potassium calcium iodide [R-3, No. 148] by r2SCAN+rVV10 => change of the mean refractive index with pressure 37.19 10⁻³ per GPa, largest stress-optic coefficient 17.83 per TPa, largest acousto-optic figure of merit for longitudinal sound 53.5 10⁻¹⁵ s³/kg, largest Brillouin figure n⁷p²/ρv 309.9 10⁻⁹ m² s/kg
CsSrPSe2S2 [Pnma] by r2SCAN+rVV10 => change of the mean refractive index with pressure 46.95 10⁻³ per GPa, largest stress-optic coefficient 16.51 per TPa, largest acousto-optic figure of merit for longitudinal sound 70.3 10⁻¹⁵ s³/kg, largest Brillouin figure n⁷p²/ρv 900.9 10⁻⁹ m² s/kg
Cl5 Sn2 Tl1 [I4/mcm, No. 140] by r2SCAN+rVV10 => change of the mean refractive index with pressure 72.49 10⁻³ per GPa, largest stress-optic coefficient 36.26 per TPa, largest acousto-optic figure of merit for longitudinal sound 165.5 10⁻¹⁵ s³/kg, largest Brillouin figure n⁷p²/ρv 1392 10⁻⁹ m² s/kg
Cs2 Ge1 S1 Te2 [C2/m, No. 12] by r2SCAN+rVV10 => change of the mean refractive index with pressure 100.94 10⁻³ per GPa, largest stress-optic coefficient 102.2 per TPa, largest acousto-optic figure of merit for longitudinal sound 454.89 10⁻¹⁵ s³/kg, largest Brillouin figure n⁷p²/ρv 1313 10⁻⁹ m² s/kg
cesium tetraiodomercurate [P21/m, No. 11] by r2SCAN+rVV10 => change of the mean refractive index with pressure 87.63 10⁻³ per GPa, largest acousto-optic figure of merit for longitudinal sound 287.8 10⁻¹⁵ s³/kg, largest Brillouin figure n⁷p²/ρv 1053.1 10⁻⁹ m² s/kg
scheelite-type sodium pertechnetate [I41/a, No. 88] by r2SCAN+rVV10 => change of the mean refractive index with pressure 22.05 10⁻³ per GPa, largest stress-optic coefficient 7.6 per TPa, largest acousto-optic figure of merit for longitudinal sound 15.33 10⁻¹⁵ s³/kg, largest Brillouin figure n⁷p²/ρv 433.1 10⁻⁹ m² s/kg
H2 Rb2 Se1 Te1 [Pm, No. 6] by r2SCAN+rVV10 => change of the mean refractive index with pressure 60.05 10⁻³ per GPa, largest stress-optic coefficient 41.7 per TPa, largest acousto-optic figure of merit for longitudinal sound 177.98 10⁻¹⁵ s³/kg, largest Brillouin figure n⁷p²/ρv 1694.7 10⁻⁹ m² s/kg
Mg1 Rb2 Te2 [Ibam, No. 72] by r2SCAN+rVV10 => change of the mean refractive index with pressure 20.19 10⁻³ per GPa, largest stress-optic coefficient 21.16 per TPa, largest acousto-optic figure of merit for longitudinal sound 13.07 10⁻¹⁵ s³/kg, largest Brillouin figure n⁷p²/ρv 200 10⁻⁹ m² s/kg